Simulation summary

Crystal	Symmetry	Case	observed	Theory	Remark	Result
ordered In0.25Ga0.75Sb0.25As0.75	Amm2	-	-	HSE	-	calculated smallest direct gap 0.585 eV; hole mass (harmonic mean over directions) 0.093 m_e
Ti3W(PO4)6	R3	C_O center, site 9b at 0.18 0.72 0.83	-	HSE	further charges may be stable	transition level above valence band (+4/+3) 1.29 eV; transition level below conduction band (+4/+3) 2.64 eV; transition level above valence band (+3/+2) 1.56 eV; transition level below conduction band (+3/+2) 2.37 eV; transition level above valence band (+2/+1) 2.40 eV; transition level below conduction band (+2/+1) 1.53 eV
TiNi3Si8	R-3m	Pd_Ni center (site 2 of 2), 1 in 12	-	MS0	doubtful: it includes the strain energy of another functional's geometry	substitution energy 0.48 eV
Tl2CdGeTe4	I-42m	-	-	HSE	-	calculated band gap 0.71 eV
MnP2S6	C2	-	-	r2SCAN+rVV10 and HSE06	signs depend on the cell's orientation	piezoelectric strain coefficient (d34) 2.0 pC/N; piezoelectric strain coefficient (d36) 0.2 pC/N
Y2Sc3In2N7	R3m	O_N center (site 3 of 7), 1 in 21	-	SevenNet-l3i5 (machine-learned potential)	-	substitution energy -2.90 eV
InGa7Sb8	F-43m	at 300 K	-	r2SCAN+rVV10	-	frequency below which heat is carried (50%) 34 cm-1; frequency below which heat is carried (90%) 78 cm-1
TlTi2Cl6	C2/m	-	-	r2SCAN+U+rVV10	-	magnetisation 0.14 T
CaC12	P6/mmm	-	-	r2SCAN+rVV10	-	exfoliation energy 29.2 meV/Å²; exfoliation energy 36 meV/atom; layer states at Fermi level 0.18 per eV per atom; layer work function 3.54 eV; layer thickness between outermost nuclei 4.54 Å
LaThN2I	P21/m	-	-	r2SCAN+rVV10	-	energy above hull 10 meV/atom; cohesive energy 6.24 eV/atom; density 6.83 g/cm³; formation energy with spin-orbit coupling -1.908 eV/atom
Zr5Al3	I4/mcm	(321) surface	Zr5Al3 (phase not stated): work function 3 eV (1550 K, approximate)	r²SCAN	-	work function 3.86 eV
MgSnTe2	R-3m	electrons as charge carriers	-	HSE06+SOC	-	Seebeck coefficient at 300 K (doping 1e+18 per cm³) -80 μV/K; Seebeck coefficient at 300 K (doping 1e+19 per cm³) -122 μV/K; Seebeck coefficient at 300 K (doping 1e+20 per cm³) -102 μV/K; Seebeck coefficient at 300 K (doping 1e+21 per cm³) -32 μV/K
Ba6Te5Se	C2/m	free holes	-	HSE06+SOC	-	Seebeck coefficient at 600 K (doping 1e+18 per cm³) 583 μV/K; Seebeck coefficient at 600 K (doping 1e+19 per cm³) 386 μV/K; Seebeck coefficient at 600 K (doping 1e+20 per cm³) 201 μV/K; Seebeck coefficient at 600 K (doping 1e+21 per cm³) 74 μV/K
Hf3Se2	I4/mmm	-	-	PBEsol+SOC	-	plasma energy (a) 4.2 eV; plasma energy (c) 1.8 eV
beta-MnB4O7	-	-	-	r2SCANh	-	band gap by r2SCANh 5.81 eV; excess of the least direct gap over the band gap by r2SCANh 0.00 eV
β-Si3N4	P63/m	P_Si-P_Si complex	-	r²SCAN	some electrons of P_Si–P_Si(-4) may be the host's own; P_Si–P_Si(-4) may not be converged; P_Si–P_Si(-6) may not be converged; some electrons of P_Si–P_Si(-6) may be the host's own	transition level above valence band (-4/-6) 4.99 eV
Ag2HgSnS4	I-42m	-	Ag2HgSnS4 (orthorhombic): band gap 1.38 eV (298 K)	HSE	-	calculated band gap 1.04 eV
Ba3TiNb4O15	P4bm	-	-	r2SCAN+SOC	-	valence spin splitting 0.00 meV; conduction spin splitting 0.00 meV
ordered CaSn0.5Ge0.5	P21/m	-	-	r²SCAN	-	bulk modulus 46 GPa
La2Ir4Ge3P	P-4m2	-	-	r²SCAN	-	resistivity times mean free path along worst axis 85.4 ×10⁻¹⁶ Ω m²
NbRh4Pt4	I4/mmm	-	-	r²SCAN	-	absorption of a small sphere in water (400 to 700 nm) 7.9 μm²/μm³; absorption of a small sphere in water (700 to 1350 nm) 2.9 μm²/μm³
NaYI4	P2/m	-	-	r2SCAN shifted to the HSE06 gap+SOC	-	refractive index at 589 nm (at 39° from a) 2.06; refractive index at 589 nm (along b) 2.10; refractive index at 589 nm (at 39° from c) 2.13
ZnSnP4O12	C2/c	-	-	r²SCAN	-	bulk modulus 47 GPa
Th2IrI2	C2/m	-	-	r2SCAN+rVV10	-	interband ε2 (3 eV) 7.5; interband ε2 (5 eV) 8.9